Calculated properties

monoclinic C10H6Ga2F4N4 (C2/m, #12); r2SCAN+D3(BJ); lattice parameter a 10.60 Å; unit-cell edge length b 9.319 Å; c 6.217 Å; density 2.167 g/cm3; avg. NN distance r_NN 1.308 Å; lattice angle β of the conventional cell 97.03 degrees
monoclinic K2MgPd3F12 (C2/m, #12); DFT (r2SCAN); mean Bader charge on potassium atoms 0.94 e; mean Bader charge on magnesium atoms 1.80 e; mean Bader charge on palladium atoms 1.52 e; mean Bader charge on fluorine atoms -0.69 e
monoclinic ScVO4 (P2/c, #13); DFT (LDA); hole effective mass (harmonic mean over directions) 1.297 m_e; energy difference ΔE with respect to the I41/a phase 10.27 meV/atom
Ba2Pd6PtSi (C2/m); DFT (r2SCAN); density of states at the Fermi level 0.26 per eV per atom
HfSnS4 (C2/m); r2SCAN+D3(BJ); computed minimum direct energy gap 1.058 eV
Ni(001) in contact with MgO(001) (rock salt structure); r2SCAN+rVV10 with HSE06 band edges; n-type Schottky barrier 3.33 eV
cubic LuMg(111) on top of hexagonal perovskite Ba5Ta4O15(0001); r2SCAN+rVV10; d_min (film–substrate) 2.09 Å; potential step due to the interface dipole 0.79 eV
monoclinic YPdP (P21/m, #11); DFT (r2SCAN); ħω_p 1.03 eV; r.m.s. Fermi speed 2.58 ×10⁵ m/s; ρ_0 × λ 133 ×10⁻¹⁶ Ω m²; plasma frequency along the direction where it is lowest 0.74 eV; ω_p,max 1.17 eV; electrical resistivity times electron mean free path (ρ·λ) for transport along the best axis 100 ×10⁻¹⁶ Ω m²
cubic MoNi3 (Pm-3m, #221); SevenNet-l3i5 (machine-learned potential); shear modulus (VRH average) 58.04 GPa; Young's modulus E in the Hill approximation 161.8 GPa; second-order elastic constant C11 305.0 GPa; second-order elastic constant C12 229.8 GPa; second-order elastic constant C44 77.62 GPa; Γ-point frequency of the computational cell's topmost phonon branch 244.5 cm⁻¹
cubic MgZrPdAl (F-43m, #216); rev-vdW-DF2; density of states within about 0.2 eV of the Fermi energy 0.452 states/eV per atom; Fermi velocity averaged over the Fermi surface 4.944 10⁵ m/s
orthorhombic CaMg7Zn5 (Imm2, #44); DFT (r2SCAN); unscreened Drude ħω_p 5.18 eV; lowest bare plasma energy over all polarisations 4.86 eV; lowest-energy plasmon 11.44 eV; quasi-static Q_LSPR (−ε_1/ε_2) at 633 nm 1.1; solar absorptance at zero transmittance 20 %; daylight transmittance of a 10 nm film 18 %
ordered Hf0.5Zr0.5O2 (Pc, #7), complex of Sc on the Hf site and a H interstitial defect (Sc_{Hf}–H_{i}), an ordered alloy; hybrid DFT (HSE06); E_b (Sc_{Hf}[0] + H_{i}[+] ⇌ (Sc_{Hf}–H_{i})[+], isolated defects minus complex) 0.22 eV; E_b (Sc_{Hf}[-] + H_{i}[+] ⇌ (Sc_{Hf}–H_{i})[0], isolated defects minus complex) 0.40 eV; E_b (Sc_{Hf}[-] + H_{i}[-] ⇌ (Sc_{Hf}–H_{i})[2-], isolated defects minus complex) -0.01 eV
triclinic C18H15AgN4O4 (P-1, #2); r2SCAN+rVV10; C24 -1.0 GPa; C25 6.2 GPa; C26 -2.4 GPa; C34 -3.2 GPa; C35 5.3 GPa; C36 -0.7 GPa
monoclinic Gd(NO3)(OH)2 (P21, #4); r2SCAN+rVV10; lattice parameter a 6.245 Å; unit-cell edge length b 3.710 Å; c 7.663 Å; lattice angle β 97.00 degrees
tetragonal HfCr2Ga4 (I4/mmm, #139); DFT (r2SCAN); mean Cr spin magnetic moment including the spin polarization it induces 2.73 μ_B
cubic Mg6TiO8 (Fm-3m, #225), Li on the Mg site (Li_{Mg}); DD-RSH-CAM (remark: further charges may be stable); acceptor ionization energy (0/-) 1.91 eV; E_CBM - E(0/-) 5.85 eV
hexagonal Sc6Sn2P (P-62m, #189), tin-119 Mössbauer spectra; DFT (r2SCAN); Sn IS vs. CaSnO3 or SnO2 1.77 mm/s; quadrupolar splitting for Sn -0.92 mm/s; V_zz(Sn) 11.0 ×10²¹ V/m²; quadrupole asymmetry parameter for tin 0.00
AgMgGaSe3 (Cm), (010) surface, ending in AgMgGaSe3 over AgMgGaSe3; r2SCAN+rVV10; change in distance of the outermost Ga atoms from the slab midplane on relaxation -0.52 Å; change in distance of the outermost Mg atoms from the slab midplane on relaxation -0.45 Å; change in distance of the outermost Ag atoms from the slab midplane on relaxation -0.68 Å
BePbHgSe3 (Cm); TM (remark: doubtful); effective mass of electrons 0.34 m_e
orthorhombic Fr2Mn2BrCl5 (Amm2, #38), +2.4% uniaxial strain along [100]; DFT (r2SCAN) (remark: not the ground state); lowest zone-centre optic mode frequency (negative when imaginary) 21.07 cm⁻¹
C10H12N2O10Zn2 (P21/c); r2SCAN+rVV10; electron occupation of the 2p subshell per nitrogen atom 3.6; occupied N 2p band center relative to the valence band maximum -4.69 eV; electron occupation of the 1s subshell per hydrogen atom 0.6; occupied H 1s band center relative to the valence band maximum -5.84 eV; electron occupation of the 3d subshell per zinc atom 10; occupied Zn 3d band center relative to the valence band maximum -3.91 eV
orthorhombic MnHfSb2O8 (Cmmm, #65); r2SCAN+U; bulk/shear modulus ratio 2.06; longitudinal speed of sound 6.72 km/s; transverse sound velocity 3.65 km/s; mean sound speed 4.07 km/s; Debye temp. 529 K; theoretical minimum κ_L 1.5 W/(m·K)
tetragonal BaZnAlSi2 (I-4m2, #119), (100) face, 4.4 Å film; hybrid DFT (HSE06) (remark: doubtful: it includes the strain energy of another functional's geometry); specific surface energy 0.76 J/m^2
rhombohedral TaS2 (R-3m, #166), +6.75% shear strain between [11-20] and [1-100]; rVV10; lowest zone-centre optic mode frequency (negative when imaginary) 199.2 cm⁻¹